Compound  Symmetry  Functional  Result
NbLi3Se2Te2  No. 35  HISS  softest optical mode frequency at q = 0 (negative if unstable) 40.98 cm-1
RbHS (rubidium hydrosulfide)  No. 11  r2SCAN+D4  softest optical mode frequency at q = 0 (negative if unstable) 35.85 cm-1; average ε_∞ 2.672; mean long-wavelength refractive index 1.635
CaCsH2F  No. 123  r2SCAN+D3(BJ)-ATM  softest optical mode frequency at q = 0 (negative if unstable) 99.26 cm-1; average ε_∞ 2.915; mean long-wavelength refractive index 1.707; double refraction (n_e − n_o) -0.007
Pd5Pt2Co3  No. 123  EAM (force field)  softest optical mode frequency at q = 0 (negative if unstable) 42.66 cm-1